- Zr3B2N2 (R-3m): r²SCAN cell volume V (hexagonal axes) 237.7 Å³, number of atoms in the cell 21
- CsAuI2Cl (C2/m): PBE unit cell volume 828.4 Å³, number of atoms in the cell 20
- dipotassium tungstate (C2/m): LAK cell volume V (Z = 4) 503.7 Å³
- YThPd2 (Pmc21): r²SCAN unit cell volume (8 atoms) 187.0 Å³
- AIS (P3m1): PET-OMat-S (machine-learned potential) unit cell volume (4 atoms) 102.1 Å³
- cuprous telluride (R-3m): rev-vdW-DF2 unit cell volume (hexagonal axes) 342.7 Å³, number of atoms in the cell 18
- Th2Zn17-type Y2Fe17N3: r²SCAN volume of the conventional unit cell (hexagonal axes) 823.0 Å³, number of formula units Z 3, volume per atom 12.47 Å³
- Ge2BiSbTe5 (Cm): PET-OMat-S (machine-learned potential) conventional cell volume 599.5 Å³, number of atoms in the cell 18
- CoNi2Si3 (P21/m): r²SCAN volume of the conventional unit cell (12 atoms) 134.3 Å³
- cubic RbBH4 (F-43m): r²SCAN+D3 cell volume 323.5 Å³, number of formula units Z 4
- AgNi2Sn (Pmm2): PBEsol volume of the unit cell 114.1 Å³, number of formula units Z 2
- TmBi2O4Cl (P4/mmm): r²SCAN volume of the unit cell 131.2 Å³, number of atoms in the cell 8
- TaMo5Pt2 (P-4m2): r²SCAN volume of the unit cell 126.4 Å³, number of formula units Z 1
- Ga5As2Sb3 (R-3m): r²SCAN volume of the conventional unit cell (hexagonal axes) 652.7 Å³, number of formula units Z 3, volume per atom 21.76 Å³
- Re3V3Pt2 (P-6m2): LDA unit cell volume 110.7 Å³, number of formula units Z 1
- Cd3HgSe4 (P-43m): Stillinger-Weber (force field) unit-cell volume 222.4 Å³, number of formula units Z 1